compound; space group; theory; result
MgNi4Cu; F-43m; r²SCAN with spin–orbit coupling; orbital moment of Ni for a-axis magnetisation 0.029 μB
AlNbMn2; #225; r²SCAN with spin–orbit coupling; orbital moment of Nb for a-axis magnetisation -0.018 μB
Hf5MnFe4; P4/mmm; r²SCAN with spin–orbit coupling; "Mn orbital moment for magnetization along the c axis -0.037 μB; orbital moment of Mn for a-axis magnetisation -0.030 μB"
V2PtN; R-3m; r²SCAN with spin–orbit coupling; "V orbital moment for magnetization along the c axis -0.004 μB; orbital moment of V for a-axis magnetisation 0.008 μB; orbital moment of Pt for a-axis magnetisation -0.001 μB"
RhFeV4; #123; r²SCAN with spin–orbit coupling; orbital moment of Rh for a-axis magnetisation -0.008 μB
Pd12Pt3Au; P4/mmm; r²SCAN with spin–orbit coupling; "Au orbital moment for magnetization along the c axis 0.030 μB; orbital moment of Au for a-axis magnetisation 0.027 μB"
Sc2Mn; I4/mmm; r²SCAN with spin–orbit coupling; "Sc orbital moment for magnetization along the c axis -0.002 μB; orbital moment of Sc for a-axis magnetisation -0.001 μB"
CuAgF5; #2; r²SCAN with spin–orbit coupling; "orbital moment μ_L of Ag for spins parallel to [1 −0.04 −0.06] 0.013 μB; orbital moment μ_L of Cu for spins parallel to [1 −0.04 −0.06] 0.046 μB; orbital moment μ_L of Ag for spins parallel to [0.81 1 0.80] 0.022 μB; orbital moment μ_L of Cu for spins parallel to [0.81 1 0.80] 0.060 μB"
PtNi2Co; #123; r²SCAN with spin–orbit coupling; "Co orbital moment for magnetization along the c axis 0.074 μB; Ni orbital moment for magnetization along the c axis 0.051 μB; Pt orbital moment for magnetization along the c axis 0.090 μB; orbital moment of Co for a-axis magnetisation 0.093 μB; orbital moment of Pt for a-axis magnetisation 0.100 μB"
ZnTiLa2As2O2; #115; r²SCAN with spin–orbit coupling; orbital moment of Ti for a-axis magnetisation -0.019 μB
AuAgPd6; #123; r²SCAN with spin–orbit coupling; "Au orbital moment for magnetization along the c axis 0.009 μB; orbital moment of Au for a-axis magnetisation 0.007 μB"
Co3V2Si; #194; r²SCAN with spin–orbit coupling; "V orbital moment for magnetization along the c axis -0.012 μB; orbital moment of V for a-axis magnetisation -0.010 μB; orbital moment of Co for a-axis magnetisation 0.033 μB"